With r2SCAN+rVV10 with HSE06 band edges, we obtain for monolayer InSe on VN(100) (remark: this method failed a lab check: a barrier's change between two contacts, against spectra) an n-type Schottky barrier of 0.0476 eV and a p-type Schottky barrier of 2.36 eV.

Calculations on Hf2Zn2In (Cmmm) with r2SCAN yield a Bader partial charge averaged over Hf sites of 1.14 e, a Bader partial charge averaged over Zn sites of -0.76 e and a Bader partial charge averaged over In sites of -0.76 e.

With r2SCAN+rVV10 with HSE06 band edges, we obtain for a film of Cmcm YGe (111) on P4̄m2 Ga₂AsP (100) [zincblende (110)] (remark: this method failed a lab check: a barrier's change between two metals on one substrate) an n-type Schottky barrier of 1.23 eV and a p-type Schottky barrier of 0.532 eV.

Calculations on Ca2CuF6 (Cmce) with r2SCAN+U yield a Ca-site Vzz of -0.78 ×10²¹ V/m², an asymmetry parameter of the electric field gradient at Ca of 0.30, an unsigned quadrupole coupling constant (QCC) of Ca of 0.765 MHz, a highest zero-field quadrupole resonance frequency of the Ca nuclei of 0.162 MHz, a Cu-site Vzz of -16.3 ×10²¹ V/m² and an asymmetry parameter of the electric field gradient at Cu of 0.03.

With HSE06, we obtain for NaMg2InSe4 (I-42m) a calculated Eg^dir of 3.02 eV, a calculated E_gap with SO coupling of 2.89 eV and a calculated spin-orbit-corrected direct band-gap energy of 2.89 eV.

Calculations on Cs₂NiMnS₄ (Fddd) with r2SCAN+rVV10 yield a Bader partial charge averaged over Cs sites of 0.82 e, a Bader partial charge averaged over Ni sites of 0.65 e, a Bader partial charge averaged over Mn sites of 1.17 e and a Bader partial charge averaged over S sites of -0.87 e.

With r2SCAN with HSE06 band edges, we obtain for a beryllium-on-silicon antisite in orthorhombic beryllium silicon nitride (Pna2₁) (in the growth that favours it most) a defect formation energy with EF halfway between the VBM and CBM of 1.09 eV.

Calculations on Ir(001) on Nb2O5(110) (B-type pentoxide structure) with r2SCAN+rVV10 with HSE06 band edges yield an n-type Schottky barrier of 1.43 eV.

Calculations on a neutral aluminum monovacancy in Mn₃Al₁₀ (P6₃/mmc) (site 6h at 0.46 0.91 0.25, Al-rich) with r2SCAN (remark: ends as Mn on Al's site beside a vacancy of Mn) yield a defect formation energy (no ionic relaxation) of 1.71 eV and a ΔM_net of 0.9 μ_B.

Calculations on BiMnTeO₆ (P2₁/c) with r2SCAN+U yield a magnitude of ms(Mn) with SOC of 3.32 μ_B.

Calculations on barium trimolybdate (P2₁/c) with r2SCAN yield a ΔE_hull of 6 meV/atom, a cohesive energy Ec of 5.74 eV/atom and a ρ_calc of 5.00 g/cm3.

Calculations on C₈H₁₀BrN₃O₂ (Cc) with r2SCAN+rVV10 yield a linear pressure coefficient of Eg of -28.0 meV/GPa, a calculated band-gap deformation potential dE_g/d ln V of 0.48 eV, a calculated hydrostatic deformation potential of the lowest direct gap (dE/d ln V) of 0.19 eV and a bulk modulus of 17.1 GPa.

With r2SCAN+rVV10, we obtain for BaAgAuSiTe₄ (C2) (remark: elastically unstable) a single-crystal elastic constant C46 of -7.7 GPa.

Calculations on Pt₂SbTe (R3m) with r2SCAN+rVV10 (remark: metallic, and in good metals electrons carry most of the heat) yield a ratio of bulk modulus to shear modulus of 3.42, a longitudinal elastic wave velocity (vl) of 2.92 km s⁻¹, a vt of 1.34 km s⁻¹, a vm of 1.51 km s⁻¹, a TD of 159 K and a minimal lattice thermal conductivity (k_min) of 0.39 W/(m·K).

Calculations on Li₈PuO₆ (R3̄) with r2SCAN+U yield a magnetization of 0.32 T.

With r2SCAN shifted to the HSE06 gap + SOC, we obtain for Bi₄V₂O₁₁ (P1) a direct absorption edge (α = 1 μm⁻¹) of 3.88 eV, a calculated onset–gap separation (E_onset − E_gap) of 0.09 eV, a direct absorption edge (α = 10 μm⁻¹) of 4.03 eV, a coefficient of direct absorption for 589 nm light of 0.00 per μm and a limiting efficiency of a 0.5-micrometre-thick solar cell based on the direct absorption spectrum of 0.1 %.